First-principles data

According to r²SCAN, CaTiN2 (I-42d) has a unit cell volume (Z = 4) of 228.8 Å³.